[r²SCAN+U] Rb5Mn3F14 in I4/mmm: mass density = 3.68 g/cm3, decomposition energy (negative if stable) = 33 meV atom⁻¹
[r2SCAN meta-GGA] Li2ZnF4 in C2/m: ion-clamped dielectric constant = 1.99, frequency of the lowest-lying optical mode = 55 cm-1, highest optical phonon frequency for q → 0 including the nonanalytic term = 667 cm-1, total width Δω of the hyperbolic spectral ranges = 393 cm-1, lowest IR-active phonon frequency = 149 cm-1
[RPBE] LaCo2Ga8 in Pbam, compare: mixture: GGA-RPBE atomic volume = 17.24 Å³/atom, energy of formation E_f at the RPBE level = -0.365 eV atom⁻¹
[VASP (PBEsol)] carbon-doped GaAs with a dopant concentration of 10^16.1 cm⁻³, annealed at 400 °C after growth at 500 °C, an anion share of 0.2 and a hydrogen pressure of 10^−1 bar (remark: an upper limit): log₁₀ of the charge carried by compensating defects in e per cm³ = 12
[r²SCAN+rVV10] Cs3PdH4F in P4/mmm: average volume per atom = 22 Å³/atom
[r2SCAN meta-GGA] AgScS2 in R-3m: enthalpy of formation = -1.4 eV atom⁻¹
[r2SCAN meta-GGA] U3CS2 in P-3m1 (remark: the magnetic order is undecided): highest magnetic moment on any atom = 2.25 Bohr magnetons, saturation magnetisation μ_0M_s = 0.00 T, absolute spin polarisation at the Fermi level = 0.0 %, energy gain of the FM state over the most stable alternative spin configuration = -14 meV per magnetic atom
[r2SCAN meta-GGA] LiCuMnS2 in P4222: highest magnetic moment on any atom = 4.04 Bohr magnetons, saturation magnetisation μ_0M_s = 0.00 T, energy gain of the FM state over the most stable alternative spin configuration = -143 meV per magnetic atom
[HSE06 hybrid DFT] PtBS3 in R-3: theoretical bandgap energy = 1.5 eV
[GGA-PBEsol] B2AsSb in P-4m2, (001) in-plane biaxial strain of -0.75%: lowest q = 0 optical phonon frequency ν_opt (minus sign if imaginary) = 153.0 cm-1, κl,avg (300 K) = 301.9 W m⁻¹ K⁻¹, phonon thermal conductivity perpendicular to the c-axis at 300 K = 349.1 W m⁻¹ K⁻¹, lattice thermal conductivity κL along c at 300 K = 207.6 W m⁻¹ K⁻¹, κl,avg (300 K, no isotope scattering) = 391.4 W m⁻¹ K⁻¹
[rev-vdW-DF2] alpha-GeSe, two-dimensional crystal, 1 ML: cleaving energy = 0.5 J/m2
[r2SCAN meta-GGA] Ni3InAs in Pbcm: enthalpy of formation = -0.2 eV atom⁻¹
[r2SCAN meta-GGA] SrCaSn in F-43m: magnetic moment per atom = 0.0 μB per atom
[r²SCAN+rVV10] AcAuSn in F-43m: shear modulus = 20 GPa, Young's modulus of elasticity = 55 GPa
[r2SCAN meta-GGA] alpha-W, (001) in-plane biaxial strain of -1%: ab-plane ρ × λ = 8.734 10⁻¹⁶ Ω m², c-axis resistivity–mean free path product = 8.743 10⁻¹⁶ Ω m², strain energy per atom = 5.474 meV atom⁻¹, mean in-plane stress σ∥ (positive = tensile) = -5.859 GPa
[r²SCAN+rVV10] Li4Ag2Sn in C2/m: mass density = 5.07 g/cm3, decomposition energy (negative if stable) = 53 meV atom⁻¹, atomisation energy per atom = 2.57 eV atom⁻¹, total DOS at the Fermi energy = 0.30 per eV per atom